Computed values

CdZn4O5 (I-4m2), interstitial O, in the growth that favours it most; r2SCAN with HSE06 band edges (remark: further charges may be stable); ΔE_f(q = 0) with the Fermi energy at the VBM 2.45 eV; ΔE_f(q = -1) with the Fermi energy at the VBM 4.98 eV; ΔE_f(q = -2) with the Fermi energy at the VBM 7.10 eV
ScTa(PO4)2(SO4) (Cc), (100) surface; r²SCAN (remark: may be polar); surface energy γ 0.99 J m⁻²
C₁₈H₁₂CuS₁₂ (P1̄); r2SCAN+rVV10; ω_p 0.91 eV; rms electron group velocity at E_F 2.51 ×10⁵ m/s; electrical resistivity times electron MFP 157 ×10⁻¹⁶ Ω m²; lowest Drude plasma frequency 0.48 eV; largest principal value of ω_p 1.35 eV; ρλ product along the best axis 76.5 ×10⁻¹⁶ Ω m²
Ba₂YPd₃Sb₄ (barium yttrium palladium antimonide) (P4̄m2); r2SCAN+rVV10; average Ba Bader charge 1.29 e; average Y Bader charge 1.63 e; average Pd Bader charge -0.69 e; average Sb Bader charge -0.53 e
Ni₂PtUO₈ (nickel platinum uranium oxide) (Cmmm); r2SCAN+U; V_zz(Ni) -0.59 ×10²¹ V/m²; η_Q(Ni) 0.49; abs(C_Q) for Ni 2.31 MHz; highest ν_NQR(Ni) 1.20 MHz
Ba2PbF6 (Immm); LDA (remark: doubtful: it includes the strain energy of another functional's geometry); formation energy per atom -3.59 eV/atom
Hf₃TiRh₄As₄ (hafnium titanium rhodium arsenide) (P4̄3m); SOGGA11; hole effective mass m_h* harmonically averaged over directions 0.313 m_0; G_VRH 60.91 GPa; Young's modulus (Voigt–Reuss–Hill average) 161.8 GPa; maximum zone-centre vibrational frequency of the computational cell 254.7 cm-1; enthalpy of mixing ΔH_mix from the F4̄3m end members TiRhAs and HfRhAs 5.901 meV/atom; Voigt-Reuss-Hill Poisson ratio ν_VRH 0.328
LuFe₂CrO₆ (lutetium iron chromium oxide) (R3); r²SCAN; V/N 10.8 Å^3/atom